Calculated properties

Compound  Space group  Method  Real part of the dielectric function at 633 nm  Imaginary part of the dielectric constant at a wavelength of 633 nm
Ir4HfY3  P4/mmm, #123  DFT (r2SCAN)  -6.4  13
AlCrB4  Immm, #71  DFT (r2SCAN)  7.9  12
AlAu3Ba4  Pmm2, #25  DFT (r2SCAN)  -5.2  8.9
Au2Mg3Ba  P6/mmm, #191  DFT (r2SCAN)  -17  11
CdEr  Pm-3m, #221  DFT (r2SCAN)  -0.20  17
Hf6InN  R-3  DFT (r2SCAN)  0.74  20
Al4Au3Sr2Si  P-4m2, #115  DFT (r2SCAN)  -6.8  15
LiSr2InGe2  Pnma  DFT (r2SCAN)  16  25
Ir2GdB2  Fddd, #70  DFT (r2SCAN)  7.0  11
BaCuAs2  Cmcm  DFT (r2SCAN)  3.1  7.9
AgCu3  P21/m, #11  DFT (r2SCAN)  -11  7.5
Ta4ScB6  Cmmm, #65  DFT (r2SCAN)  2.8  19
Ru2MnGe  P4/mmm  DFT (r2SCAN)  8.3  22
PtNiMnTa  Pmmm, #47  DFT (r2SCAN)  8.0  29
Zn2Ba3Si2  C2/m, #12  DFT (r2SCAN)  3.8  13
ScTi5Ru6  Immm  DFT (r2SCAN)  19  38
Sc6AsTe3Se2  C2/m, #12  DFT (r2SCAN)  0.81  5.7
TaPt9Sn2  P4/mmm  DFT (r2SCAN)  20  33
ThGeTe  I4/mmm, #139  r²SCAN+rVV10  11  7.4
RhSrGe3  I4mm, #107  DFT (r2SCAN)  -7.7  11
Ga2RhZr2  C2/m, #12  DFT (r2SCAN)  -1.1  16
AlNi2Mg  Fm-3m, #225  DFT (r2SCAN)  -3.4  10
RhNb3Ta4  P4/mmm, #123  DFT (r2SCAN)  -12  20
In17Ba2  R-3m, #166  DFT (r2SCAN)  -30  24
Ir2V2La  I4/mmm, #139  DFT (r2SCAN)  3.5  24
AlPt2Ba  Pmmn, #59  DFT (r2SCAN)  -4.4  16
W6SrS8  R-3, #148  DFT (r2SCAN)  15  1.9